DFT results

Crystal  Symmetry  Functional  Result
CrS2  Fd-3m, #227  DFT (r2SCAN)  Cr 3d PDOS at EF (states/eV/Cr atom) 1.01; S 3p PDOS at EF (states/eV/S atom) 0.67
FeRh6Ga5  Cmmm, #65  DFT (r2SCAN)  Fe 3d PDOS at EF (states/eV/Fe atom) 0.88; Rh 4d PDOS at EF (states/eV/Rh atom) 0.34; Ga 4s PDOS at EF (states/eV/Ga atom) 0.010; Ga 4p PDOS at EF (states/eV/Ga atom) 0.11
Ca7Si3N2  P2/m  DFT (r2SCAN)  Ca 3d PDOS at EF (states/eV/Ca atom) 0.096; Si 3p PDOS at EF (states/eV/Si atom) 0.41; N 2p PDOS at EF (states/eV/N atom) 0.041
Nb5Co4P4  I4/m, #87  DFT (r2SCAN)  Nb 4d PDOS at EF (states/eV/Nb atom) 0.60; Co 3d PDOS at EF (states/eV/Co atom) 0.66; P 3p PDOS at EF (states/eV/P atom) 0.069
RuO2  Pbcn, #60  DFT (r2SCAN)  Ru 4d PDOS at EF (states/eV/Ru atom) 0.42; O 2p PDOS at EF (states/eV/O atom) 0.094
YPt2Au  I4/mmm, #139  DFT (r2SCAN)  Y 4d PDOS at EF (states/eV/Y atom) 0.33; Pt 5d PDOS at EF (states/eV/Pt atom) 0.22; Au 5d PDOS at EF (states/eV/Au atom) 0.043
SrRhBi3  Pmn21, #31  r2SCAN+rVV10  Sr 4d PDOS at EF (states/eV/Sr atom) 0.25; Rh 4d PDOS at EF (states/eV/Rh atom) 0.60; Bi 6s PDOS at EF (states/eV/Bi atom) 0.067; Bi 6p PDOS at EF (states/eV/Bi atom) 0.49
HfPd5Al  P4/mmm, #123  DFT (r2SCAN)  Hf 5d PDOS at EF (states/eV/Hf atom) 0.29; Pd 4d PDOS at EF (states/eV/Pd atom) 0.054; Al 3p PDOS at EF (states/eV/Al atom) 0.20
SrAlCr2O8  Cm, #8  r2SCAN+U  Sr 4d PDOS at EF (states/eV/Sr atom) 0.043; Al 3p PDOS at EF (states/eV/Al atom) 0.043; Cr 3d PDOS at EF (states/eV/Cr atom) 1.26; O 2p PDOS at EF (states/eV/O atom) 0.26
HfTi3CN3  Pm-3m  DFT (r2SCAN)  Hf 5d PDOS at EF (states/eV/Hf atom) 0.30; Ti 3d PDOS at EF (states/eV/Ti atom) 0.69; C 2p PDOS at EF (states/eV/C atom) 0.14; N 2p PDOS at EF (states/eV/N atom) 0.098
Ag6IrF12  R-3, #148  DFT (r2SCAN)  Ag 4d PDOS at EF (states/eV/Ag atom) 0.48; Ir 5d PDOS at EF (states/eV/Ir atom) 2.12; F 2p PDOS at EF (states/eV/F atom) 0.18
SrAu5In2  Immm, #71  DFT (r2SCAN)  Sr 4d PDOS at EF (states/eV/Sr atom) 0.33; Au 5d PDOS at EF (states/eV/Au atom) 0.064; In 5s PDOS at EF (states/eV/In atom) 0.11; In 5p PDOS at EF (states/eV/In atom) 0.40